Calculated properties

HSE06 gives a C antisite on the Si site next to N at the C position in 4H-SiC (remark: shallow levels aren't counted) a highest stable charge of 1 e and a lowest stable charge of -1 e.